First-principles data

compound & symmetry & theory & net spin moment [μ_B/atom] \\
\hline
ScBeC & P-6m2 & r2SCAN & 0.00 \\